DFT results

Rb$_4$Y$_3$PaSe$_8$ in R-3m, rhombohedral by r2SCAN+rVV10 => unit cell volume (hexagonal axes) 1460 Å³, number of formula units Z 3
UCo$_2$B in Cmcm, orthorhombic by r²SCAN => unit cell volume 195.8 Å³, number of formula units Z 4, volume per atom 12.24 Å³
Ir in R-3m, rhombohedral by LDA => unit cell volume (hexagonal axes, 9 atoms) 125.0 Å³
Ba3GeO in Pm-3m by vdW-DF3-opt1 => unit cell volume 149.6 Å³, number of formula units Z 1
Bi$_2$Sb$_2$S$_3$Te$_2$Se in Cm, monoclinic by LDA => unit cell volume 532.8 Å³, number of atoms in the cell 20, volume per atom 26.64 Å³
In$_{10}$N$_2$AsP$_3$Sb$_4$ in Pm, monoclinic by GGA-PBEsol => unit cell volume (20 atoms) 539.2 Å³
B$_3$PAsSb in Imm2, orthorhombic by GGA-PBEsol => unit cell volume (Z = 2) 170.4 Å³, volume per atom 14.20 Å³
Pb$_2$SnSe$_2$Te in Immm, orthorhombic by MACE-MPA-0 (machine-learned potential) => unit cell volume (12 atoms) 373.0 Å³
LaSn$_2$BiO$_6$ in R-3, rhombohedral by r²SCAN => unit cell volume (hexagonal axes) 500.4 Å³, number of formula units Z 3
LiAlTe$_2$ in I-42d, tetragonal by PET-OMat-S (machine-learned potential) => unit cell volume 490.5 Å³, number of atoms in the cell 16
CaCdMnF6 in P42nm by r2SCAN+U => unit cell volume 265.1 Å³, number of atoms in the cell 18
TaNbSe$_5$ in Pm, monoclinic by GGA-PBEsol => unit cell volume 196.1 Å³, number of formula units Z 1
Cu3PSe4 in I-42m by vdW-DF => unit cell volume 375.2 Å³, number of atoms in the cell 16
W$_3$Se$_2$Te$_4$ in P-6m2, hexagonal by rev-vdW-DF2 => unit cell volume 221.0 Å³, number of formula units Z 1
Fe$_6$Pt$_4$NiPd in I4/mmm, tetragonal by optPBE-vdW => unit cell volume (24 atoms) 329.2 Å³, volume per atom 13.72 Å³
SbSBr in Pnma, orthorhombic by r2SCAN+rVV10 => unit cell volume (Z = 4) 321.5 Å³
SbBN$_2$ in Cmm2, orthorhombic by r2SCAN+rVV10 => unit cell volume (8 atoms) 98.01 Å³
CaPtGeSi$_2$ in Fmm2, orthorhombic by optB88-vdW => unit cell volume (Z = 4) 377.1 Å³
AuMn in Pm-3m, cubic by WC (remark: not the ground state) => unit cell volume 32.06 Å³, number of formula units Z 1
Hf$_4$NiPd$_7$Zn$_4$ in P-43m, cubic by r2SCAN+rVV10 => unit cell volume 249.0 Å³, number of formula units Z 1
Zr$_{48}$Si$_{15}$Bi in P1, triclinic by r²SCAN => unit cell volume 1337 Å³, number of atoms in the cell 64
Zn4SeS3 in I-42m by r2SCAN+rVV10 => unit cell volume 321.1 Å³, number of atoms in the cell 16
Pd in Fm-3m by r²SCAN => unit cell volume 59.74 Å³, number of atoms in the cell 4
Zr$_5$Pb$_3$ in P6$_3$/mcm, hexagonal by BLYP => unit cell volume 399.4 Å³, number of formula units Z 2